First-principles data

Formula  Space group  Case  Method  Ru isomer shift relative to Ru metal [mm/s]  Quadrupolar coupling constant at the Ru nucleus [mm/s]  Principal EFG component V<sub>zz</sub> at the Ru site [×10²¹ V/m²]  Asymmetry parameter η of the Ru EFG tensor
Ru<sub>4</sub>ZnSi<sub>3</sub>  #123  99Ru nuclear gamma resonance (NGR) spectrum  r²SCAN  -0.47  -0.12  -1.50  0.39
Sc<sub>3</sub>RuIn<sub>3</sub>Ge<sub>2</sub>  #189  99Ru nuclear gamma resonance (NGR) spectrum  r²SCAN  -0.42  0.32  4.11  0.00
Y<sub>2</sub>RuPt<sub>3</sub>Ga<sub>4</sub>  #115  99Ru nuclear gamma resonance (NGR) spectrum  r²SCAN  -0.44  0.43  5.58  0.00
Sc<sub>2</sub>RuSn  #123  99Ru nuclear gamma resonance (NGR) spectrum  r²SCAN  0.01  0.87  11.3  0.00